Simulation summary

r2SCAN+rVV10 run on Y2BaS4 (Pnma, No. 62) finished: Ba RMS displacement per axis at 0 K = 0.038 Å, Y RMS displacement per axis at 0 K = 0.040 Å, S RMS displacement per axis at 0 K = 0.052 Å
r2SCAN+rVV10 run on HfMg2As (Cmcm, No. 63) finished: magnetic moment per atom = 0.00 μ_B/atom